Simulation summary

compound, symmetry, method, unit cell volume [Å³], number of formula units Z
Co2AlBi, No. 4, PET-MAD-S 1.6 (machine-learned potential), 117.7, 2